First-principles data

Sn3Ge3N8 (space group Pm); SevenNet-l3i5+D3(BJ) (machine-learned potential); lowest optical phonon at the zone centre (negative if imaginary) 61.63 cm⁻¹
cubic TlNdLi₂ (space group Fm-3m); DFT (r2SCAN); density 7.11 g/cm³; energy above competing phases -40 meV/atom; states at Fermi level 0.20 per eV per atom
monoclinic Mo₃TaTiS₁₀ (space group Cm), wavelength: 633, thickness: 10; DFT (r2SCAN); mean absorption of a small sphere in water from 400 to 700 nm 5.2 μm² per μm³; mean absorption of a small sphere in water from 700 to 1350 nm 3.2 μm² per μm³; mean ε2 of the transitions between bands from 800 to 2500 nm 7.7
hexagonal Al₃Ho (space group P6₃/mmc); DFT-PBE; shear modulus 40.4 GPa; Young's modulus 102 GPa
hexagonal AlYO₃; DFT-PBE; static permittivity 16.3; vs experimental value: AlYO3 (Pnma): static permittivity = 16 (300 K, at 10 GHz)
B2 RuAl (space group Pm-3m); DFT (r2SCAN) (remark: doubtful); mean Fermi velocity 5.746 10⁵ m/s
B1 LaSe; DFT (r2SCAN); density of states within about 0.2 eV of the Fermi level 0.565 states/eV per atom; mean Fermi velocity 7.256 10⁵ m/s; Drude plasma energy (mean over directions) 5.673 eV; resistivity times mean free path, ρλ (mean over directions) 11.70 10⁻¹⁶ Ω m²
RbAuBr4 (space group P21/c); DFT (r2SCAN); density 4.80 g/cm³; cohesive energy 2.47 eV/atom; vs experimental value: RbAuBr4 (phase not stated): density = 4.92 g/cm³ (pycnometry)
monoclinic FeCs₂O₃ (space group C2/c); DFT (r2SCAN); calculated least direct gap 1.06 eV
trigonal ordered In₀.₅Al₀.₅P (space group P3m1), -4.5% biaxial strain in the (0001) plane; MACE-MPA-0 (machine-learned potential); volume 22.1 Å³/atom
alpha-LiAlO2 (space group R-3m), (11-20) surface, 7.0 Å film; rSCAN; calculated smallest direct gap 3.850 eV
BaCaSn (space group Pnma); r²SCAN, of the electrons alone, at long wavelengths; refractive index 3.760; birefringence 0.158
hexagonal NbNaS₂ (space group P6₃/mmc); r²SCAN+rVV10, averaged at 300 K; mean hole mass 0.65 mₑ
Ti₂GeC MAX phase; DFT (r2SCAN); net moment 0.00 μB/atom
ThSbTe (space group P4/nmm), pair: Sb Te; PET-MAD, in a cluster expansion on structures that the potential relaxed and DFT didn't; disordering temperature by a learned potential's cluster expansion 2943 K; share of antisites at 1000 K by a learned potential's cluster expansion 1.6 %; ordering energy by a learned potential's cluster expansion 117 meV per atom
orthorhombic Ni₃K₂Te₄ (space group Fmmm); hybrid DFT (HSE06); calculated band gap 0.92 eV
cubic AlCo₄LiO₈ (space group F-43m); DFT (r2SCAN); static permittivity 8.6
A15 V₃Ge (space group Pm-3n); DFT-PBEsol; lowest optical phonon at the zone centre (negative if imaginary) 129.6 cm⁻¹
layered CoLiO₂ (space group R-3m), -3% biaxial strain in the (10-10) plane; PBEsol+U; mean electron mass 1.60 m_e
monoclinic SnTlIF₂ (space group Cm); DFT (r2SCAN); calculated band gap 2.72 eV
tetragonal TiWC₂ (space group P-4m2); DFT-PBEsol; volume 12.7 Å³/atom
CdHgSSe (space group R3m), neutral F interstitial, 28-atom cell, from the pure elements; DFT-PBEsol; defect formation energy -1.56 eV
tetragonal MoTiNb (space group I4mm); SevenNet-l3i5 (machine-learned potential); volume 16.7 Å³/atom
monoclinic Ru₂BaO₅F₂ (space group C2); hybrid DFT (HSE06); calculated least direct gap 2.35 eV; density 5.48 g/cm³